We ran r2SCAN on SrNp2F12 in I4/mcm and found that its one-dimensional rms displacement of Sr atoms at 0 K is 0.041 angstrom, its one-dimensional rms displacement of Np atoms at 0 K is 0.032 angstrom and its one-dimensional rms displacement of F atoms at 0 K is 0.071 angstrom. When K2S2O7 in No. 15 is calculated with r2SCAN, the one-dimensional rms displacement of K atoms at 0 K is 0.065 angstrom, the one-dimensional rms displacement of S atoms at 0 K is 0.050 angstrom and the one-dimensional rms displacement of O atoms at 0 K is 0.071 angstrom. We ran r²SCAN+rVV10 on Zr2SeS3 in Pmn21 and found that its one-dimensional rms displacement of Zr atoms at 0 K is 0.042 angstrom, its one-dimensional rms displacement of Se atoms at 0 K is 0.042 angstrom and its one-dimensional rms displacement of S atoms at 0 K is 0.050 angstrom. When Na3PaSn2S6 in No. 12 is calculated with r2SCAN, the one-dimensional rms displacement of Na atoms at 0 K is 0.077 angstrom, the one-dimensional rms displacement of Pa atoms at 0 K is 0.031 angstrom, the one-dimensional rms displacement of Sn atoms at 0 K is 0.048 angstrom and the one-dimensional rms displacement of S atoms at 0 K is 0.058 angstrom. We ran r2SCAN on SnSi2O6 in No. 15 and found that its one-dimensional rms displacement of Sn atoms at 0 K is 0.031 angstrom, its one-dimensional rms displacement of Si atoms at 0 K is 0.040 angstrom and its one-dimensional rms displacement of O atoms at 0 K is 0.056 angstrom. We ran r²SCAN+U on La5Mo2O12 in No. 1 and found that its one-dimensional rms displacement of La atoms at 0 K is 0.032 angstrom, its one-dimensional rms displacement of Mo atoms at 0 K is 0.033 angstrom and its one-dimensional rms displacement of O atoms at 0 K is 0.058 angstrom. When Sc6Ru7Al16 in Fm-3m is calculated with r2SCAN, the one-dimensional rms displacement of Sc atoms at 0 K is 0.048 angstrom, the one-dimensional rms displacement of Ru atoms at 0 K is 0.035 angstrom and the one-dimensional rms displacement of Al atoms at 0 K is 0.050 angstrom. When CuScF5 in No. 15 is calculated with r2SCAN, the one-dimensional rms displacement of Cu atoms at 0 K is 0.043 angstrom, the one-dimensional rms displacement of Sc atoms at 0 K is 0.041 angstrom and the one-dimensional rms displacement of F atoms at 0 K is 0.066 angstrom.